First-principles data

SiOF2 (space group P21) / r²SCAN+rVV10 / nearest neighbours (Si–F): 1.57 Å / nearest neighbours (Si–O): 1.60 Å
VO2 (space group Pnma, orthorhombic) / r²SCAN+U / nearest neighbours (V–O): 1.77 Å
TlBiCu2Cl6 (space group R-3, rhombohedral) / r²SCAN+rVV10 / nearest neighbours (Cu–Cl): 2.21 Å / nearest neighbours (Bi–Cl): 2.73 Å / nearest neighbours (Tl–Cl): 3.12 Å
PdCuSi (space group P4/nmm, tetragonal) / r2SCAN meta-GGA / nearest neighbours (Pd–Si): 2.38 Å / nearest neighbours (Cu–Si): 2.43 Å
HfNiAuAl (space group P-3m1) / r2SCAN meta-GGA / nearest neighbours (Hf–Ni): 2.52 Å / nearest neighbours (Ni–Al): 2.53 Å / nearest neighbours (Au–Al): 2.59 Å
Y2CoIrGa4 (space group Amm2, orthorhombic) / r2SCAN meta-GGA / nearest neighbours (Co–Ga): 2.48 Å / nearest neighbours (Ga–Ga): 2.52 Å / nearest neighbours (Ir–Ga): 2.57 Å / nearest neighbours (Y–Ir): 2.87 Å / nearest neighbours (Y–Co): 2.90 Å
ZrVP (space group P4/nmm, tetragonal) / r2SCAN meta-GGA / nearest neighbours (V–P): 2.49 Å / nearest neighbours (Zr–P): 2.68 Å
Y3Ni6Ge2 (space group Im-3m, cubic) / r2SCAN meta-GGA / nearest neighbours (Ni–Ge): 2.44 Å / nearest neighbours (Y–Ni): 2.79 Å
τ1-Fe3Al3Si2 / r2SCAN meta-GGA / nearest neighbours (Fe–Si): 2.25 Å / nearest neighbours (Fe–Al): 2.40 Å
Sr3Pd4Al2 (space group C2/m) / r2SCAN meta-GGA / nearest neighbours (Pd–Al): 2.52 Å / nearest neighbours (Sr–Pd): 3.12 Å
Ba2YMg2Bi4 (space group C2/m, monoclinic) / r²SCAN+rVV10 / nearest neighbours (Mg–Bi): 2.89 Å / nearest neighbours (Y–Bi): 3.20 Å / nearest neighbours (Ba–Bi): 3.52 Å
C10H8ClN3O2 (space group P-1) / r²SCAN+rVV10 / nearest neighbours (C–Cl): 1.74 Å